Simulation summary

Within r²SCAN with HSE06 band edges, C on S's site in Al2CS (space group P-4m2) (in the growth that favours it most) is found to have an E_f(q = -1, EF = E_VBM) of 4.21 eV and an E_f(q = -2, EF = E_VBM) of 5.68 eV.

a Ba3SnO(110)/Lu2Si2O7(110) junction was studied in r²SCAN+rVV10, where its minimum atom–atom distance between film and substrate equals 2.56 Å and its dipole potential step across the interface equals -0.706 eV.